| compound | space group | system | method | result |
|---|---|---|---|---|
| ZrTeSe4 | P2/m | at 300 K | r²SCAN+rVV10 | median group velocity of heat-carrying phonons along the direction of lowest thermal conductivity 1.3 km s⁻¹; median τ of heat-carrying phonons along the direction of lowest κ 51 ps |
| LiHgPO4 | P-421m | at 600 K | r²SCAN+rVV10 | median v_g (heat carriers, highest-κ direction) 2.0 km s⁻¹; median lifetime of heat-carrying phonons along the direction of highest thermal conductivity 3.1 ps |
| WMoTe3Se | P-6m2 | at 600 K | r²SCAN+rVV10 | median v_g (heat carriers, highest-κ direction) 2.0 km s⁻¹; median lifetime of heat-carrying phonons along the direction of highest thermal conductivity 22 ps |
| Bi2CaSe4 | R-3m | 300 K | r²SCAN+rVV10 | median v_g (heat carriers, highest-κ direction) 1.2 km s⁻¹; median lifetime of heat-carrying phonons along the direction of highest thermal conductivity 13 ps |
| stillwellite-type BaBAsO5 | - | 300 K | r2SCAN | median v_g (heat carriers, highest-κ direction) 2.8 km s⁻¹ |
| KGdGeS4 | P21 | at 300 K | r²SCAN+rVV10 | median v_g (heat carriers, highest-κ direction) 1.8 km s⁻¹; median lifetime of heat-carrying phonons along the direction of highest thermal conductivity 7.7 ps |
| W3MoSe6S2 | P3m1 | at 600 K | r²SCAN+rVV10 | median group velocity of heat-carrying phonons along the direction of lowest thermal conductivity 1.3 km s⁻¹; median τ of heat-carrying phonons along the direction of lowest κ 120 ps |
| TmCsSiS4 | P2_12_12_1 | 300 K | r²SCAN+rVV10 | median v_g (heat carriers, highest-κ direction) 1.2 km s⁻¹; median lifetime of heat-carrying phonons along the direction of highest thermal conductivity 7.5 ps |
| MgZrSe3 | P21/m | at 600 K | r²SCAN+rVV10 | median v_g (heat carriers, highest-κ direction) 1.6 km s⁻¹; median lifetime of heat-carrying phonons along the direction of highest thermal conductivity 2.7 ps |
| Al2CaBa2P4 | C2/m | 600 K | r²SCAN+rVV10 | median group velocity of heat-carrying phonons along the direction of lowest thermal conductivity 2.1 km s⁻¹; median τ of heat-carrying phonons along the direction of lowest κ 10 ps |
| BiSe2 | C2/m | 600 K | r²SCAN+rVV10 | median group velocity of heat-carrying phonons along the direction of lowest thermal conductivity 1.1 km s⁻¹; median τ of heat-carrying phonons along the direction of lowest κ 8.2 ps |
| AuTe2S | P-1 | 300 K | r²SCAN+rVV10 | median v_g (heat carriers, highest-κ direction) 1.2 km s⁻¹; median lifetime of heat-carrying phonons along the direction of highest thermal conductivity 7.1 ps |
| Rb2MnTe2 | Ibam | at 300 K | r²SCAN+rVV10 | median group velocity of heat-carrying phonons along the direction of lowest thermal conductivity 0.87 km s⁻¹; median τ of heat-carrying phonons along the direction of lowest κ 6.5 ps |
| InS | C2/m | 300 K | r²SCAN+rVV10 | median group velocity of heat-carrying phonons along the direction of lowest thermal conductivity 1.1 km s⁻¹; median τ of heat-carrying phonons along the direction of lowest κ 16 ps |
| Al2SrSe2S2 | Cccm | 300 K | r²SCAN+rVV10 | median v_g (heat carriers, highest-κ direction) 1.8 km s⁻¹; median lifetime of heat-carrying phonons along the direction of highest thermal conductivity 8.4 ps |
| AgNi(SO4)2 | P-1 | at 300 K | r²SCAN+U | v_median of heat-carrying phonons 2.1 km s⁻¹ |
| CrSmS3 | Pnma | 300 K | r2SCAN | median v_g (heat carriers, highest-κ direction) 2.0 km s⁻¹; median lifetime of heat-carrying phonons along the direction of highest thermal conductivity 6.3 ps |
| Bi2AsS2 | C2/m | 300 K | r²SCAN+rVV10 | median group velocity of heat-carrying phonons along the direction of lowest thermal conductivity 1.0 km s⁻¹; median τ of heat-carrying phonons along the direction of lowest κ 26 ps |
| 1T-PtTe2 | - | 300 K | r²SCAN+rVV10 | median v_g (heat carriers, highest-κ direction) 1.6 km s⁻¹; median lifetime of heat-carrying phonons along the direction of highest thermal conductivity 21 ps |
| TmNaS2 | R-3m | 600 K | r2SCAN | median v_g (heat carriers, highest-κ direction) 1.7 km s⁻¹; median lifetime of heat-carrying phonons along the direction of highest thermal conductivity 4.0 ps |
| PdGeO4 | C2/m | 600 K | r²SCAN+rVV10 | median group velocity of heat-carrying phonons along the direction of lowest thermal conductivity 1.6 km s⁻¹; median τ of heat-carrying phonons along the direction of lowest κ 27 ps |
| Ga5P3Te3 | Pmm2 | 300 K | r²SCAN+rVV10 | median v_g (heat carriers, highest-κ direction) 1.5 km s⁻¹; median lifetime of heat-carrying phonons along the direction of highest thermal conductivity 27 ps |
| NiPtO4 | Cmmm | at 600 K | r²SCAN+U | median group velocity of heat-carrying phonons along the direction of lowest thermal conductivity 2.0 km s⁻¹; median τ of heat-carrying phonons along the direction of lowest κ 8.2 ps |
| Zn4CsAs3 | P4/mmm | 300 K | r2SCAN | median v_g (heat carriers, highest-κ direction) 1.5 km s⁻¹; median lifetime of heat-carrying phonons along the direction of highest thermal conductivity 5.4 ps |